Crystal & Space group & Functional & Result \\
\hline
Heusler Co2MnGa & - & DFT (r2SCAN) & unit cell volume 183.0 Å³; number of atoms in the cell 16 \\
HfTi5C3N3 & Pm & GFN1-xTB (tight binding) & volume of the conventional unit cell (12 atoms) 117.7 Å³ \\
SrAlSn2 & P21/m & DFT (r2SCAN) & unit cell volume 232.5 Å³; number of formula units Z 2 \\
Ba3MgIn2 & P4/mmm & DFT (r2SCAN) & cell volume V (Z = 1) 239.0 Å³; volume per atom 39.84 Å³ \\